With SCAN, we obtain for cubic zirconium carbide (at 16 GPa) a density of states N(E) averaged over approximately EF ± 0.2 eV of 0.130 states/eV per atom.
Calculations on trigonal ordered Mo0.5W0.5C (P-3m1) with DFT (LDA) yield a density of states N(E) averaged over approximately EF ± 0.2 eV of 0.326 states/eV per atom and an average Fermi velocity of 3.641 10⁵ m/s.
With DFT-PBE, we obtain for Ni (Fm-3m) a density of states N(E) averaged over approximately EF ± 0.2 eV of 1.673 states/eV per atom, an average Fermi velocity of 2.822 10⁵ m/s, a DOS spin polarization near EF of -78.99 %, an isotropic shear modulus μ (Hill approximation) of 96.21 GPa, a VRH Young's modulus of 249.0 GPa and a C12 of 161.4 GPa. In experiments on Ni (Fm-3m), the shear modulus is 76 GPa (fcc), the Young's modulus is 207 GPa (fcc, average) and the C12 is 150 GPa (rounded values).
With WC, we obtain for MnP-type palladium monosilicide (Pnma) a density of states N(E) averaged over approximately EF ± 0.2 eV of 0.287 states/eV per atom.
With PW91, we obtain for trigonal TaSi3C4 (P3m1) a density of states N(E) averaged over approximately EF ± 0.2 eV of 0.297 states/eV per atom.
Calculations on trigonal NiFeMn (P3m1) with DFT-r2SCAN yield a density of states N(E) averaged over approximately EF ± 0.2 eV of 1.209 states/eV per atom and an average Fermi velocity of 2.908 10⁵ m/s.
With revTPSS, we obtain for trigonal Zn2CaSb2 (P-3m1) a density of states N(E) averaged over approximately EF ± 0.2 eV of 0.035 states/eV per atom.
Calculations on cubic AlMoNbTi (F-43m) (on the lattice of TiNbMoRu) with DFT-PBE (remark: doubtful) yield a density of states N(E) averaged over approximately EF ± 0.2 eV of 0.354 states/eV per atom.
With DFT-PBEsol, we obtain for LaRh2Ge2 (I4/mmm) a density of states N(E) averaged over approximately EF ± 0.2 eV of 0.539 states/eV per atom.
Calculations on tetragonal VZrC2 (P4/mmm) with DFT-PBEsol yield a density of states N(E) averaged over approximately EF ± 0.2 eV of 0.475 states/eV per atom, an average Fermi velocity of 4.015 10⁵ m/s, an isotropic shear modulus μ (Hill approximation) of 181.3 GPa, a VRH Young's modulus of 440.8 GPa, a C11 of 489.4 GPa and a C12 of 167.7 GPa.
With DFT-PBE, we obtain for purple plague (AuAl2) a density of states N(E) averaged over approximately EF ± 0.2 eV of 0.306 states/eV per atom, an average Fermi velocity of 10.96 10⁵ m/s, an isotropic shear modulus μ (Hill approximation) of 38.37 GPa, a VRH Young's modulus of 102.6 GPa, a C11 of 139.9 GPa and a C12 of 87.55 GPa.
With DFT-PBEsol, we obtain for YPt3 (Pm-3m) (on the lattice of ScPt3) a density of states N(E) averaged over approximately EF ± 0.2 eV of 0.606 states/eV per atom, an average Fermi velocity of 4.470 10⁵ m/s, an isotropically averaged Drude plasma energy of 5.330 eV and a mean ρ0 × λ over crystal directions of 9.744 10⁻¹⁶ Ω m².